Calculated properties

Q: What does r2SCAN+rVV10 give for amorphous Sb13Te49S38 (remark: a learned potential made the glass; this method failed its lab check; its conductivities tend to be low)?
A: The AF thermal conductivity at 600 K is 0.149 W/m-K.

Q: What does r2SCAN+rVV10 give for Hf0.52Ta0.48O2.24 glass (remark: a learned potential made the glass; this method failed its lab check; its conductivities tend to be low)?
A: The AF thermal conductivity at 100 K is 0.396 W/m-K, the AF thermal conductivity at 150 K is 0.545 W/m-K, the AF thermal conductivity at 200 K is 0.657 W/m-K, the AF thermal conductivity at 250 K is 0.741 W/m-K, the AF thermal conductivity at 400 K is 0.882 W/m-K and the AF thermal conductivity at 500 K is 0.927 W/m-K.